First-principles data

## Ge5SSeTe3 (R3m)
BEEF-vdW results
volume: 35.1 Å³ per atom

## Tl4SbAsBi2 (I-4)
WC results
volume: 37.4 Å³ per atom